formula	symmetry	case	method	result
BiMn7O12	Cm	(11-1) surface, ending in 2 O over Mn4O2	r2SCAN meta-GGA	WF 5.23 eV
KTl3Cl4	Cmmm	-	r²SCAN+rVV10 shifted to the HSE06 gap	threshold energy for direct absorption of 1 per micrometer 3.28 eV; calculated absorption threshold measured from the band-gap energy 0.08 eV; threshold energy for direct absorption of 10 per micrometer 4.30 eV; coefficient of direct absorption for 589 nm light 0.00 per μm; maximum theoretical PV efficiency for a 0.5-micrometer-thick absorber (direct absorption only) 2.2 %
Hf4SiN3	P6_3/mmc	-	r2SCAN meta-GGA	incompressibility 224 GPa
CsPbSeF	R-3m	-	r²SCAN+rVV10	shortest Pb–F bond length 2.51 Å; shortest Cs–F bond length 2.92 Å; shortest Pb–Se bond length 2.97 Å